At the r2SCAN level, intermetallic TbMgNi (#63) shows a D_calc of 6.35 g cm⁻³, a formation energy with respect to competing phases of -11 meV atom⁻¹ and a density of states at the Fermi level of 0.64 per eV per atom. According to HSE06, the B–Sn complex (B_C–Sn_C) in cubic diamond (C) has a defect magnetic moment μ in the q = +1 state of 0 μB, a defect magnetic moment μ in the q = 0 state of 1 μB and a defect magnetic moment μ in the q = -1 state of 0 μB. According to r2SCAN + spin-orbit coupling, electron transport in Rb2(N3)I (#127) has a (PF/τ)_max (300 K) of 5.7 ×10¹⁰ W/(m K² s), a (PF/τ)_max (600 K) of 16 ×10¹⁰ W/(m K² s) and a (PF/τ)_max (900 K) of 25 ×10¹⁰ W/(m K² s). According to rVV10, PtSnS2Se2 (#6) (at 6 GPa) (remark: without LO-TO splitting) has a highest optical phonon frequency at Γ of 310 cm⁻¹. According to r2SCAN, Ra2ScO3F (#107) (at a temperature of 600 K) has a phonon frequency below which 50% of the heat is carried of 41 cm⁻¹ and a phonon frequency below which 90% of the heat is carried of 313 cm⁻¹. At the the Boltzmann equation for a metal (r2SCAN, scaled by Ziman's formula, with PBEsol's spin-orbit correction) level, titanium tin phosphide (Ti6Sn2P) (#189) shows a phonon contribution to the resistivity at 77 K from Ziman's formula with the r2SCAN functional and any spin-orbit coupling (SOC) correction of 7.33 μΩ-cm. At the r2SCAN+rVV10 level, ordered Sr0.5Ca0.5Te (#123) (at a temperature of 600 K) shows an intragrain lattice thermal conductivity along a for a grain size of 100 nm of 2.6 W/mK, an intragrain lattice thermal conductivity along b for a grain size of 100 nm of 2.6 W/mK and a lattice thermal conductivity along the c axis within a single 100 nm grain of 2.4 W/mK. According to r2SCAN+rVV10, scandium indium zirconium selenide (Sc3In3ZrSe8) (#166) has a formation energy from the elements of -1.4 eV atom⁻¹. At the r2SCAN+rVV10 level, Pm-3m HfIr3(110) on Fm-3m Au(110), fit 4 shows a work of separation W_sep of 4.19 J m⁻², a closest atomic contact across the interface of 2.76 Å and a contact potential difference of -0.857 eV. At the r2SCAN+U+rVV10 level, CuIBr (P21/c) shows a Re(ε) at 633 nm of -0.75 and an absorptive part ε_2 of the complex permittivity for 633 nm light of 1.6. At the r2SCAN+rVV10 level, silver indium chloride (Ag5In2Cl12) (#12) (remark: may be too low, without LO-TO splitting) shows an upper limit of the phonon spectrum of 292 cm⁻¹. According to PBEsol+DMFT at 600 K with a fixed double counting, intermetallic BaNiIr2 (#160) has a magnetic-ion PDOS normalized to the total DOS at the poorer DMFT gap edge (0 when the gap is absent or determined by a wide band) of 0.00 %. At the HSE06 level, thallium cadmium neptunium chloride (Tl2CdNpCl8) (#10) shows a calculated band-gap energy of 2.7 eV. According to r2SCAN, HfTiPd (I4mm) has a mean Bader atomic volume of hafnium of 18.5 Å³, a mean Bader atomic volume of titanium of 12.4 Å³ and a mean Bader atomic volume of palladium of 21.9 Å³. According to r2SCAN, lanthanum platinum germanide (LaPt3Ge) (#63) has an unscreened Drude plasma energy of 3.67 eV, a lowest unscreened intraband plasma energy over electric-field directions of 2.64 eV, a position of the lowest plasmon resonance of 12.52 eV, an α_s (opaque sample) of 43 %, a daylight transmittance of a 10 nm film of 26 % and a spectral extent of optical hyperbolicity of 0.00 eV. At the r2SCAN level, calcium rhodium nitride (Ca2RhN2) (#139) shows an average spin moment m_s per Rh site including the moments it induces of 0.93 μB. At the GW (G0W0@r2SCAN) level, magnesium zinc tin antimonide (Mg5ZnSn6Sb12) (#82) (start: r²SCAN) shows a calculated band-gap energy of 0.9 eV. According to r2SCAN, Y2ZrCo2 (Immm) has a mean Bader atomic volume of yttrium of 17.5 Å³, a mean Bader atomic volume of zirconium of 22.2 Å³ and a mean Bader atomic volume of cobalt of 23.2 Å³. At the LDA (VWN) level, FePt2In (P4/mmm) (remark: not the ground state) shows a calculated band-gap energy of 0.0 eV. According to r2SCAN+U, iron platinum oxide (FePtO4) (#109) has a ρλ figure of merit along the worst transport axis of 116 ×10⁻¹⁶ Ω m² and a degree of transport spin polarisation of -99 %. According to B3LYP, tin zinc selenide (SnZn4Se5) (#82) has a calculated min. direct gap of 2.643 eV. According to r2SCAN, uranium copper nickel phosphide (U2CuNiP4) (#115) (superlattice, 1/1 stacking) has a mean density of states in a window of roughly ±0.4 eV centred on E_F of 0.776 states/eV per atom, a spin polarisation near the Fermi level of 63.27 % and a largest single-site spin moment (m_max) of 1.983 μB. According to r2SCAN, magnesium beryllium zinc sulfide (MgBeZn2S4) (#160) has an atomic volume of 19 A^3/atom. At the r2SCAN+rVV10 level, lithium lead thorium chloride (Li2PbThCl8) (#2) shows a m_h* along c of 1.7 m_0, a hole effective mass m_h* at 4° from [100] of 7.2 m_0 and a hole effective mass at 4° from the normal to the ac plane of 8.5 m_0.